r2SCAN+rVV10 gives C7H13O8N [P1] an energy above hull of 149 meV/atom, a cohesive energy of 4.56 eV/atom and a density of 1.63 g/cm³. r2SCAN predicts that Ti6FeNi [I4/mmm] has a states at the Fermi level of 0.94 per eV per atom. r2SCAN+D3(BJ)-ATM gives the zinc vanadium nitride ZnVN2 [R-3m] a volume of 9.2 Å³ per atom. r2SCAN gives Sc3Ni2Al7 [R-3m] a states at the Fermi level per eV per atom of its element (Sc 3d) of 0.95, a states at the Fermi level per eV per atom of its element (Ni 3d) of 0.35 and a states at the Fermi level per eV per atom of its element (Al 3p) of 0.23. the Bethe-Salpeter equation for an X-ray absorption spectrum (on r2SCAN's bands) gives CuBSeS [Cc] a cross-section at the first peak of the S K edge by the Bethe-Salpeter equation of 0.26 Mb. r2SCAN gives the bismuth tantalum sulfide BiTa3S6 [P6322] a formation energy of -1.08 eV per atom. PBEsol gives ordered HgSe0.25Te0.75 [Pm] (with the lattice vectors of Cd4SeTe3) a lowest optical phonon at the zone centre (negative if imaginary) of 11.56 cm⁻¹. r2SCAN+rVV10 gives BSF [Amm2] an energy above hull of 62 meV/atom, a cohesive energy of 4.98 eV/atom and a density of 2.02 g/cm³.